Simulation summary

* NbCuTe2(10-2) surface (P2_1/m, #11), Te (out of CuTe) termination above Cu (out of CuTe) and Nb: r2SCAN meta-GGA surface energy 0.4 J/m²
* RuPtCoO6 (P-31c, #163), at a temperature of 300 K: r²SCAN+U cubic forces at classical thermal displacements percent of harmonic 15, four phonon percent of heat carrying phonons scattering 4, tunnelling percent of conductivity 3
* CdPSe3/PtSe2 van der Waals heterostructure: r²SCAN+rVV10 binding energy 13.62 meV/Å², spacing 3.491 Å, interface dipole -0.107 eV
* MgRa2Cl6 (P2_1/c, #14): r²SCAN+rVV10 field gradient Vzz (Ra) 9.20 ×10²¹ V/m², field gradient's asymmetry (Ra) 0.65, field gradient Vzz (Mg) -0.069 ×10²¹ V/m², field gradient's asymmetry (Mg) 0.94, quadrupole coupling size (Mg) 0.333 MHz, highest NQR line (Mg) 0.089 MHz
* Al3ZnHf2 (P6_3/mmc, #194): r2SCAN meta-GGA (remark: metallic, and in good metals electrons carry most of the heat) bulk over shear modulus 1.27, longitudinal sound speed 5.60 km/s, transverse sound speed 3.47 km/s, mean sound speed 3.83 km/s, Debye temperature 445 K, minimum lattice thermal conductivity 1.1 W/(m K)
* AlIn4PAs4 (R3m, #160), -2% [11-20] uniaxial strain: PET-OMat-S (machine-learned potential) lowest optical phonon at the zone centre (negative if imaginary) 32.95 cm⁻¹
* GaSr3Sb3 (P2_1/c, #14): r²SCAN+rVV10 shifted to the HSE06 gap refractive index at 589 nm (along b) 4.00, refractive index at 589 nm (at 8° from a) 4.04, refractive index at 589 nm (nearly perpendicular to the ab plane) 4.16
* Ce0.25La0.75Fe2P2 (I4/mmm), random alloy: r2SCAN meta-GGA volume 17 Å³ per atom
* Ag2CdSiTe3Se (Cm): HSE06+D3 theoretical least direct gap 1.26 eV, theoretical band gap with spin-orbit coupling 1.11 eV, density 5.96 g/cm³, energy above competing phases 46 meV/atom
* CdH2SCl2 (Cmc2_1, #36): r²SCAN+rVV10 energy above hull 38 meV/atom, cohesive energy 2.71 eV/atom, density 3.18 g/cm³
* Al3CoTi2(11-20) surface (P6_3/mmc, #194): r2SCAN meta-GGA surface energy 1.9 J/m²
* Cr3N (P6_322, #182), -1.5% isotropic strain within the (0001) plane: DFT-LDA volume 10 Å³ per atom